* PdB$_2$S$_4$O$_{16}$ (P$\bar{1}$): hybrid DFT (HSE06) calculated band gap 3.67 eV
* KHg(SCN)3 (P21/m): hybrid DFT (HSE06) calculated band gap 3.08 eV
* InAl3N4 (R3m): hybrid DFT (HSE06) calculated band gap 2.46 eV
* K4Np3VS8 (R-3m): r2SCAN+rVV10 calculated band gap 0.00 eV